Simulation summary

| formula | space group | functional | result |
|---|---|---|---|
| LuB₃O₆ | Cc, #9 | DFT (r2SCAN) | ρ 4.82 g/cm3; E_compound − E_competing phases 57 meV/atom; cohesive energy per atom 6.85 eV per atom |
| SrCa₂OHF₅ | P3m1, #156 | DFT (r2SCAN) | ρ 3.50 g/cm3; E_compound − E_competing phases 63 meV/atom; cohesive energy per atom 5.16 eV per atom |
| SnZn₅Se₄Te₂ | Pmm2, #25 | DFT-PBEsol | ρ 6.579 g/cm3; average nearest-neighbor distance 2.723 Å; a 3.484 Å; b 11.29 Å; c-axis length 6.527 Å; average distance from the Zn site to its 6 nearest neighbors 2.767 Å |
| MnSc2GeO6 | R3 | r²SCAN+U | ρ 4.76 g/cm3; E_compound − E_competing phases 52 meV/atom |